Calculated properties

compound, space group, system, method, Eu IS vs. EuF3 [mm/s], Eu quadrupole coupling constant [mm/s], Vzz at the Eu nucleus [×10²¹ V/m²], Eu quadrupolar asymmetry parameter ηQ
intermetallic EuCuGa2, #63, europium-151 Mössbauer spectra, r2SCAN, -8.4, 14.04, 11.2, 0.63